Computed values

Calculations on LiKO (Cmce, no. 64) (temperature: 300, bands: hse06, carriers: electrons, doping: 19) with perturbation theory (r²SCAN) yield an ion-clamped dielectric constant passed to AMSET of 2.8. Calculations on Al2Cu2SeS3 (C2, no. 5) with r2SCAN yield a static k value of 8.2. With r2SCAN, we obtain for Al4Ga4Mg3 (Immm, no. 71) a Ga 4s PDOS at EF (states/eV/Ga atom) of 0.070, a Ga 4p PDOS at EF (states/eV/Ga atom) of 0.35 and an Al 3p PDOS at EF (states/eV/Al atom) of 0.20. Calculations on Ga3InPSb2As (Pmm2, no. 25) (-2% [001] uniaxial strain) with r2SCAN yield a lowest zone-center optical phonon frequency (negative if imaginary) of 57.41 cm⁻¹.